DFT results

* InCrFCl2 [P4/mmm], spins parallel: DFT-LDA largest spin moment on one atom 2.944 μB